Computed values

* LiNb5C4O2 (P-3m1, #164): DFT (r2SCAN) modulus of rigidity 122 GPa, modulus of elasticity in tension 306 GPa
* LaZr4S8 (R-3m, #166): DFT (r2SCAN) modulus of rigidity 36.5 GPa, modulus of elasticity in tension 90.3 GPa, Poisson's ratio 0.24, crystal density 4.00 g/cm^3, bulk modulus (K) 55.1 GPa, A^U 0.93